Simulation summary

At the PET-OMat-S (machine-learned potential) level, GaIn3O6 (R3) shows a cell volume V (hexagonal axes, 30 atoms) of 372.4 Å³.
According to PET-OMAD-S (machine-learned potential), Ga2ScB3P6 (P3m1) has a cell volume V (Z = 1) of 189.8 Å³.
According to r²SCAN+rVV10, O18Se5Sr2V3 (Pnma) has a cell volume V (Z = 4) of 1584 Å³ and a volume per atom of 14.14 Å³.
According to r²SCAN, Al2NbNi (I4/mmm) has a cell volume V (8 atoms) of 114.9 Å³.